formula; symmetry; system; theory; change in total magnetic moment [Bohr magnetons]
Sr2Si5N8; Pmn2_1, orthorhombic; neutral vacancy on the silicon sublattice, site 4b at 0.25 0.67 0.19, Si-rich; r2SCAN; 0.0